{"formula": "Sr12Si3GeO4", "sg": "Pm", "xc": "HSE06 hybrid DFT", "remark": "doubtful: it includes the strain energy of another functional's geometry", "excess enthalpy over a mechanical mixture of Pnma Sr3SiO and Pnma Sr3GeO [meV per atom]": -0.010}